Formula & Symmetry & Functional & Bulk modulus B [GPa] \\
\hline
Ag2CdSnSe3S & Cm & r2SCAN+rVV10 & 53 \\
RhSF & P2$_{1}$/c, no. 14 & r²SCAN & 120 \\
MnHf$_{3}$Se$_{6}$ & R$\bar{3}$, no. 148 & r²SCAN & 54 \\
NiAs-type cobalt monoantimonide & P6$_{3}$/mmc, no. 194 & r²SCAN & 112 \\
Tl$_{3}$B$_{3}$S$_{10}$ & P$\bar{1}$, no. 2 & r²SCAN & 22 \\
YCo$_{2}$Cu$_{3}$ & Cmmm, no. 65 & r²SCAN & 128 \\
NaMgMn2GeAs & P4mm & r²SCAN & 54 \\
ordered CuBSe$_{0.5}$S$_{1.5}$ & C2, no. 5 & r²SCAN & 116 \\